DFT results

ordered Cs0.5Rb0.5BF4 (space group R-3m); DFT (r2SCAN); hole mass (in the ab plane) 33 m_e; hole mass (along c) 18 m_e
CaLaN (space group P3m1); hybrid DFT (HSE06); calculated band gap 0.00 eV
HfTi2N2 (space group Immm), interstitial Se; DFT (r2SCAN); binding energy of one added Se atom -0.25 eV; volume that one added Se atom takes up 14.1 Å³; change of the cell's net moment with one Se atom added 0.00 μB
tetradymite-type Bi2Te2Se, point defect Se(Te), optimal growth conditions for forming the defect; r2SCAN+rVV10 with HSE06 band edges; formation energy with Fermi level in mid gap 0.01 eV
Ti6GaSi (space group Pm-3); HISS; volume 15.8 Å³ per atom
ordered In0.5Al0.5Sb (space group R3m); DD-r2SCANH; calculated smallest direct gap 1.096 eV
Sr3Ga3Ge2SbO14 (space group P321), biaxially strained by -1.5% in the (0001) plane; evGW@r2SCAN; calculated smallest direct gap 6.389 eV
Ba5Ga2Bi5 (space group C2/m); r2SCAN+rVV10; volume 37.0 Å³ per atom
Tl2CeS2Br2 (space group I4/mmm); r2SCAN+rVV10; energy above hull 122 meV/atom; cohesive energy 3.91 eV/atom; density 5.57 g/cm³; formation energy with spin-orbit coupling -1.263 eV/atom
Ag2ZnSiS2Te2 (space group C2); DFT (PBEsol); volume 24.0 Å³ per atom
Nb3Au (space group Cmmm); DFT (r2SCAN); states at Fermi level with spin-orbit coupling 0.71 per eV per atom
B-tantala, point defect Sc(Ta), optimal growth conditions for forming the defect; r2SCAN with HSE06 band edges (remark: further charges may be stable); formation energy with Fermi level in mid gap 1.38 eV